DFT results

formula; symmetry; method; result
ZrIrPb; P-62m; DFT-HSE06; unit cell volume (Z = 3) 178.2 Å³
GeTe; Cmc21; r²SCAN+rVV10; unit cell volume (8 atoms) 227.2 Å³
Zn3BeS4; I-42m; r²SCAN+rVV10; "unit cell volume 287.4 Å³; number of atoms in the cell 16"
rhombohedral GeSe; -; DFT-PBEsol; unit cell volume (hexagonal axes, 6 atoms) 130.7 Å³